BaCaTe4 in P4/nbm was studied in r2SCAN+rVV10 with HSE06 band edges, where its p-type limit of EF − EV equals -1.09 eV and its n-type doping limit below the CBM equals 0.44 eV.

Within r2SCAN with HSE06 band edges, zinc blende Ge0.5Si0.5 is found to have a p-type limit of EF − EV of -1.51 eV and an n-type doping limit below the CBM of -0.66 eV.